Computed values

According to DFT-r2SCAN, LiGeBO₄ [#82] has a G of 63.4 GPa, a tensile modulus of 156 GPa, a Poisson ratio (ν) of 0.23, a crystal density of 3.67 g/cm^3, a bulk modulus (K) of 97.8 GPa and a universal anisotropic index of 0.46.